First-principles data

Task: estimate the WC result for a 2D form of MoS2.
Answer: calculated min. direct gap 1.861 eV

Task: estimate the GW (G₀W₀@PBE) result for zinc-blende BeS (pressure: 9 GPa).
Answer: calculated min. direct gap 7.276 eV